Simulation summary

SnAu2La [P63/mmc, No. 194] was studied in r²SCAN, where its D(EF) equals 0.51 per eV per atom. Within r²SCAN, Hf3TaC4 [Cmmm] is found to have a D(EF) of 0.17 per eV per atom. Al3ZnSr [Cmcm, No. 63] was studied in r²SCAN, where its D(EF) equals 0.26 per eV per atom. Within r²SCAN, Ag2TeO4 [Fddd] is found to have a D(EF) of 0.044 per eV per atom. In2Ba2Sb2P [P-1, No. 2] was studied in r2SCAN+rVV10, where its D(EF) equals 0.22 per eV per atom. Au4CuSi [P-1, No. 2] was studied in r²SCAN, where its D(EF) equals 0.26 per eV per atom. NbTi8 [I4/mmm, No. 139] was studied in r²SCAN, where its D(EF) equals 1.50 per eV per atom. Mn3Y2Ge4 [Cmce, No. 64] was studied in r²SCAN, where its D(EF) equals 0.37 per eV per atom. Sr10Si6F [I-42m, No. 121] was studied in r²SCAN, where its D(EF) equals 0.40 per eV per atom. Within r²SCAN, CuTiSiAs [P4/nmm, No. 129] is found to have a D(EF) of 0.24 per eV per atom. RhRu5V2 [I4/mmm, No. 139] was studied in r²SCAN, where its D(EF) equals 1.01 per eV per atom. GaCo5Ti4 [P4/mmm, No. 123] was studied in r²SCAN, where its D(EF) equals 0.47 per eV per atom. Within r²SCAN, ZrEuS3 [Pnma, No. 62] is found to have a D(EF) of 0.45 per eV per atom. GaIn2MgBa [I-4m2, No. 119] was studied in r²SCAN, where its D(EF) equals 0.34 per eV per atom. Within r²SCAN, WSc2BiO8 [Cmmm, No. 65] is found to have a D(EF) of 0.14 per eV per atom. FeMnScSi2 [I-4m2, No. 119] was studied in r²SCAN, where its D(EF) equals 0.41 per eV per atom. Co16Nb6Si7 G phase was studied in r²SCAN, where its D(EF) equals 0.63 per eV per atom. Within r²SCAN, In2Ti3Se6 [P-1] is found to have a D(EF) of 0.21 per eV per atom. Within r²SCAN, BaLa3Ag4 [P4/mmm] is found to have a D(EF) of 0.77 per eV per atom. CdPd4Sc3 [R-3m, No. 166] was studied in r²SCAN, where its D(EF) equals 0.61 per eV per atom. Within r²SCAN, ZrCuGa [Imm2] is found to have a D(EF) of 0.54 per eV per atom. Sn5GaMn6Zr [P-6m2, No. 187] was studied in r²SCAN, where its D(EF) equals 0.57 per eV per atom. Au12Pt5Ba2 [R-3m, No. 166] was studied in r²SCAN, where its D(EF) equals 0.42 per eV per atom. Within r²SCAN, PdRhCoTa [Pmmm, No. 47] is found to have a D(EF) of 0.36 per eV per atom. AgHf10Sb5 [I422, No. 97] was studied in r²SCAN, where its D(EF) equals 0.50 per eV per atom. Zr3ScC2S2 [P3m1, No. 156] was studied in r²SCAN, where its D(EF) equals 0.38 per eV per atom. Ga4Na [I4/mmm, No. 139] was studied in r²SCAN, where its D(EF) equals 0.18 per eV per atom. Within r²SCAN, Pt2PdRh [P4/mmm, No. 123] is found to have a D(EF) of 1.17 per eV per atom. Sn2Ru [I4/mcm, No. 140] was studied in r²SCAN, where its D(EF) equals 0.57 per eV per atom. Within r²SCAN, Yb2Fe3Si5 [P4/mnc] is found to have a D(EF) of 0.57 per eV per atom. Within r²SCAN, Ti2RhSr3O9 [P4/mmm, No. 123] is found to have a D(EF) of 0.14 per eV per atom. Within r2SCAN+rVV10, erbium bismuthide [Fm-3m, No. 225] is found to have a D(EF) of 0.12 per eV per atom.